r2SCAN meta-GGA predicts that La₆Ag₂AuC (P2₁/c) has an energy above hull (E_hull) of 59 meV per atom, an atomization energy per atom of 4.34 eV atom⁻¹, a theoretical density of 6.95 g/cm^3 and an E_form (SOC) of -0.310 eV atom⁻¹.

r2SCAN meta-GGA gives FrPuSbO₆ (C2/m) an energy above hull (E_hull) of 20 meV per atom, a theoretical density of 7.37 g/cm^3 and an E_form (SOC) of -2.202 eV atom⁻¹.

r2SCAN+rVV10 predicts that C18H18OSi (P21) has an energy above hull (E_hull) of 211 meV per atom, an atomization energy per atom of 5.03 eV atom⁻¹ and a theoretical density of 1.30 g/cm^3.

r2SCAN meta-GGA gives Np₃PS₂ (Immm) an energy above hull (E_hull) of 0.0 meV per atom, an atomization energy per atom of 5.65 eV atom⁻¹ and an E_form (SOC) of -1.844 eV atom⁻¹.

r2SCAN+rVV10 predicts that C₉H₁₃Cl₂NO₂ (P2₁) has an energy above hull (E_hull) of 234 meV per atom, an atomization energy per atom of 4.45 eV atom⁻¹ and a theoretical density of 1.56 g/cm^3.

r2SCAN+rVV10 predicts that FrH₂ (C2/m) has an energy above hull (E_hull) of 19 meV per atom, a theoretical density of 4.77 g/cm^3 and an E_form (SOC) of -0.136 eV atom⁻¹.

r2SCAN meta-GGA predicts that PbHg₂O₄ (C2/m) has an energy above hull (E_hull) of 27 meV per atom, an atomization energy per atom of 2.78 eV atom⁻¹, a theoretical density of 10.18 g/cm^3 and an E_form (SOC) of -0.586 eV atom⁻¹.

r2SCAN+rVV10 gives CaMgAsBr (R3̄m) an energy above hull (E_hull) of 5 meV per atom, an atomization energy per atom of 3.71 eV atom⁻¹ and a theoretical density of 3.42 g/cm^3.

r2SCAN+U gives SrNiPuO6 (C2/c) an energy above hull (E_hull) of 97 meV per atom, a theoretical density of 6.31 g/cm^3 and an E_form (SOC) of -2.334 eV atom⁻¹.

r2SCAN+rVV10 predicts that NbIrSe4 (Cm) has an energy above hull (E_hull) of 10 meV per atom, an atomization energy per atom of 4.94 eV atom⁻¹, a theoretical density of 7.60 g/cm^3 and an E_form (SOC) of -0.742 eV atom⁻¹.

r2SCAN+U gives Na₃Cr₃MoO₈ (C2/m) an energy above hull (E_hull) of 52 meV per atom and a theoretical density of 4.44 g/cm^3.

r2SCAN meta-GGA gives Li₂SrHgF₈ (P1̄) an energy above hull (E_hull) of 63 meV per atom, an atomization energy per atom of 3.54 eV atom⁻¹, a theoretical density of 4.57 g/cm^3 and an E_form (SOC) of -2.511 eV atom⁻¹.